formula, space group, case, method, result
BeSiAsP, I2₁2₁2₁, "Li_Be defect, at the chemical potential limit most favorable to the defect", r2SCAN with HSE06 band edges, formation energy (EF = Eg/2) 0.99 eV
SrZr(BO3)2, R-3, -, derived from the RPA on formation and cohesion (on r2SCAN's orbitals), formation energy per oxygen atom in the random phase approximation -5.29 eV